Al<sub>2</sub>TeO<sub>6</sub> (space group P4<sub>2</sub>/mnm); DFT (r2SCAN); lattice thermal conductivity along the a axis at 300 K from the Boltzmann transport equation with r2SCAN: 31.00 W m⁻¹ K⁻¹; BTE-calculated b-direction phonon thermal conductivity κ<sub>ph</sub> at 300 K in r2SCAN: 31.00 W m⁻¹ K⁻¹; c-axis phonon thermal conductivity κ<sub>ph</sub> at T = 300 K (Boltzmann transport equation, r²SCAN meta-GGA): 35.65 W m⁻¹ K⁻¹; phonon mean free path at 50% cumulative lattice thermal conductivity at 300 K (BTE, r2SCAN): 96.7 nm; average LTC at 300 K excluding isotope scattering, from r2SCAN Boltzmann transport calculations: 33.73 W m⁻¹ K⁻¹; 4ph scattering rate Γ<sub>4ph</sub> normalised by the total rate for heat-carrying modes at 300 K (BTE with r2SCAN force constants): 1.8 %
Tl<sub>2</sub>TiO<sub>3</sub> (space group Pnma); DFT (r2SCAN); lattice thermal conductivity along the a axis at 300 K from the Boltzmann transport equation with r2SCAN: 0.82 W m⁻¹ K⁻¹; BTE-calculated b-direction phonon thermal conductivity κ<sub>ph</sub> at 300 K in r2SCAN: 1.49 W m⁻¹ K⁻¹; c-axis phonon thermal conductivity κ<sub>ph</sub> at T = 300 K (Boltzmann transport equation, r²SCAN meta-GGA): 0.82 W m⁻¹ K⁻¹; phonon mean free path at 50% cumulative lattice thermal conductivity at 300 K (BTE, r2SCAN): 4.9 nm; average LTC at 300 K excluding isotope scattering, from r2SCAN Boltzmann transport calculations: 1.05 W m⁻¹ K⁻¹; 4ph scattering rate Γ<sub>4ph</sub> normalised by the total rate for heat-carrying modes at 300 K (BTE with r2SCAN force constants): 18.6 %
Li<sub>2</sub>Mg<sub>3</sub>Si<sub>2</sub> (space group R3m); DFT (r2SCAN); lattice thermal conductivity along the a axis at 300 K from the Boltzmann transport equation with r2SCAN: 3.26 W m⁻¹ K⁻¹; BTE-calculated b-direction phonon thermal conductivity κ<sub>ph</sub> at 300 K in r2SCAN: 3.26 W m⁻¹ K⁻¹; c-axis phonon thermal conductivity κ<sub>ph</sub> at T = 300 K (Boltzmann transport equation, r²SCAN meta-GGA): 3.56 W m⁻¹ K⁻¹; phonon mean free path at 50% cumulative lattice thermal conductivity at 300 K (BTE, r2SCAN): 25.3 nm; average LTC at 300 K excluding isotope scattering, from r2SCAN Boltzmann transport calculations: 3.40 W m⁻¹ K⁻¹; 4ph scattering rate Γ<sub>4ph</sub> normalised by the total rate for heat-carrying modes at 300 K (BTE with r2SCAN force constants): 8.2 %
yttrium oxyselenide (Y<sub>2</sub>O<sub>2</sub>Se) (space group P-3m1); DFT (r2SCAN); lattice thermal conductivity along the a axis at 300 K from the Boltzmann transport equation with r2SCAN: 15.75 W m⁻¹ K⁻¹; BTE-calculated b-direction phonon thermal conductivity κ<sub>ph</sub> at 300 K in r2SCAN: 15.75 W m⁻¹ K⁻¹; c-axis phonon thermal conductivity κ<sub>ph</sub> at T = 300 K (Boltzmann transport equation, r²SCAN meta-GGA): 13.57 W m⁻¹ K⁻¹; phonon mean free path at 50% cumulative lattice thermal conductivity at 300 K (BTE, r2SCAN): 39.1 nm; average LTC at 300 K excluding isotope scattering, from r2SCAN Boltzmann transport calculations: 15.66 W m⁻¹ K⁻¹; 4ph scattering rate Γ<sub>4ph</sub> normalised by the total rate for heat-carrying modes at 300 K (BTE with r2SCAN force constants): 4.9 %
Ba3TaAs3O (space group Pnma); r2SCAN+rVV10; lattice thermal conductivity along the a axis at 300 K from the Boltzmann transport equation with r2SCAN: 2.63 W m⁻¹ K⁻¹; BTE-calculated b-direction phonon thermal conductivity κ<sub>ph</sub> at 300 K in r2SCAN: 2.23 W m⁻¹ K⁻¹; c-axis phonon thermal conductivity κ<sub>ph</sub> at T = 300 K (Boltzmann transport equation, r²SCAN meta-GGA): 1.13 W m⁻¹ K⁻¹; phonon mean free path at 50% cumulative lattice thermal conductivity at 300 K (BTE, r2SCAN): 22.6 nm; average LTC at 300 K excluding isotope scattering, from r2SCAN Boltzmann transport calculations: 2.03 W m⁻¹ K⁻¹; 4ph scattering rate Γ<sub>4ph</sub> normalised by the total rate for heat-carrying modes at 300 K (BTE with r2SCAN force constants): 5.8 %
CaIr<sub>2</sub>P<sub>2</sub> (space group P3<sub>2</sub>21); r2SCAN+rVV10; lattice thermal conductivity along the a axis at 300 K from the Boltzmann transport equation with r2SCAN: 4.10 W m⁻¹ K⁻¹; BTE-calculated b-direction phonon thermal conductivity κ<sub>ph</sub> at 300 K in r2SCAN: 4.10 W m⁻¹ K⁻¹; c-axis phonon thermal conductivity κ<sub>ph</sub> at T = 300 K (Boltzmann transport equation, r²SCAN meta-GGA): 6.75 W m⁻¹ K⁻¹; phonon mean free path at 50% cumulative lattice thermal conductivity at 300 K (BTE, r2SCAN): 54.1 nm; average LTC at 300 K excluding isotope scattering, from r2SCAN Boltzmann transport calculations: 5.01 W m⁻¹ K⁻¹; 4ph scattering rate Γ<sub>4ph</sub> normalised by the total rate for heat-carrying modes at 300 K (BTE with r2SCAN force constants): 2.7 %
RbCuHfTe<sub>3</sub> (space group P2<sub>1</sub>/m); DFT (r2SCAN); lattice thermal conductivity along the a axis at 300 K from the Boltzmann transport equation with r2SCAN: 0.31 W m⁻¹ K⁻¹; BTE-calculated b-direction phonon thermal conductivity κ<sub>ph</sub> at 300 K in r2SCAN: 0.75 W m⁻¹ K⁻¹; c-axis phonon thermal conductivity κ<sub>ph</sub> at T = 300 K (Boltzmann transport equation, r²SCAN meta-GGA): 0.34 W m⁻¹ K⁻¹; phonon mean free path at 50% cumulative lattice thermal conductivity at 300 K (BTE, r2SCAN): 3.6 nm; average LTC at 300 K excluding isotope scattering, from r2SCAN Boltzmann transport calculations: 0.49 W m⁻¹ K⁻¹; 4ph scattering rate Γ<sub>4ph</sub> normalised by the total rate for heat-carrying modes at 300 K (BTE with r2SCAN force constants): 36.4 %